{"formula": "rhombohedral Sn4As3", "sg": "R-3m, #166", "xc": "PBEsol+SOC", "phonon energy below which half of the resistivity at 77 K lies [meV]": 11}
{"formula": "antiperovskite Nd3InN", "sg": "Pm-3m, #221", "xc": "r2SCAN", "phonon energy below which half of the resistivity at 77 K lies [meV]": 11}
{"formula": "tetragonal Er2Mg2Ru", "sg": "I4/mmm, #139", "xc": "r2SCAN", "phonon energy below which half of the resistivity at 77 K lies [meV]": 14}
{"formula": "hexagonal Ta3AlC2", "sg": "P63/mmc, #194", "xc": "r2SCAN", "phonon energy below which half of the resistivity at 77 K lies [meV]": 16}
{"formula": "rhombohedral Ti3Ni4Zn", "sg": "R-3m, #166", "xc": "r2SCAN", "phonon energy below which half of the resistivity at 77 K lies [meV]": 8.9}
{"formula": "TiW3", "sg": "Fm-3m", "xc": "r2SCAN", "phonon energy below which half of the resistivity at 77 K lies [meV]": 18}
{"formula": "tetragonal LuAu4", "sg": "I4/m, #87", "xc": "r2SCAN", "phonon energy below which half of the resistivity at 77 K lies [meV]": 8.3}
{"formula": "Tb4MgIr", "sg": "F-43m", "xc": "r2SCAN", "phonon energy below which half of the resistivity at 77 K lies [meV]": 7.0}
{"formula": "L10 PtZn", "sg": "P4/mmm", "xc": "r2SCAN", "phonon energy below which half of the resistivity at 77 K lies [meV]": 11}
{"formula": "Nb2AlC MAX phase", "xc": "r2SCAN", "phonon energy below which half of the resistivity at 77 K lies [meV]": 21}
{"formula": "BaZnSi", "sg": "P63/mmc", "xc": "r2SCAN", "phonon energy below which half of the resistivity at 77 K lies [meV]": 12}
{"formula": "tetragonal ZrSnTe", "sg": "P4/nmm, #129", "xc": "PBEsol+SOC", "phonon energy below which half of the resistivity at 77 K lies [meV]": 14}
{"formula": "hexagonal ThRh2", "sg": "P63/mmc, #194", "xc": "r2SCAN", "phonon energy below which half of the resistivity at 77 K lies [meV]": 8.5}
{"formula": "tetragonal CaRh2P2", "sg": "I4/mmm, #139", "xc": "r2SCAN", "phonon energy below which half of the resistivity at 77 K lies [meV]": 15}
{"formula": "B33 HfPt", "sg": "Cmcm, #63", "xc": "r2SCAN", "phonon energy below which half of the resistivity at 77 K lies [meV]": 9.7}
{"formula": "hexagonal YbMgGa4", "sg": "P-6m2, #187", "xc": "PBEsol+SOC", "phonon energy below which half of the resistivity at 77 K lies [meV]": 12}